Calculated properties

crystal  space group  case  method  remark  result
Ho2CN2O2  P-3m1  -  HSE06 hybrid DFT  doubtful: the cells may be in different spin or electronic states, so their differences needn't come from the stated change  calculated bandgap energy 5.10 eV
Sr2LaZn3  Cmmm  -  r2SCAN meta-GGA  -  EFG tensor eigenvalue V_zz for La 3.79 ×10²¹ V/m²; La-site field-gradient asymmetry parameter 0.01; La quadrupolar coupling constant C_Q (absolute value) 18.9 MHz; frequency of the uppermost La NQR line 4.05 MHz
triclinic BiHP₄O₁₂  P-1, #2  -  r2SCAN meta-GGA  -  C11 104 GPa; C12 3.6 GPa; C13 29.4 GPa; C22 75.3 GPa; C23 16.6 GPa; C33 94.8 GPa
tetragonal MgPt₂Ga  P4/mmm, #123  -  DFT (PBEsol)  -  resistivity ρ at 300 K 4.4 μΩ cm
orthorhombic Li₂Ti₂(PO₄)₃  Pbcn, #60  -  r2SCAN+U  -  saturation magnetization 0.052 T
(001) tetragonal BaLa₂In₂O₇ surface  P4₂/mnm, #136  terminated by O over 2 In, from the bulk band edges  HSE06 hybrid DFT  -  valence band maximum below the vacuum level 5.76 eV
Na2NiCrF7  Imma  -  r2SCAN+U  -  hull distance 2 meV atom⁻¹; mass per unit volume 3.55 g cm⁻³
monoclinic AgZnGaTe₃  Cm, #8  -  r2SCAN+rVV10  -  EFG tensor eigenvalue V_zz for Ga -3.66 ×10²¹ V/m²; Ga-site field-gradient asymmetry parameter 0.44; Ga quadrupolar coupling constant C_Q (absolute value) 15.1 MHz; frequency of the uppermost Ga NQR line 7.80 MHz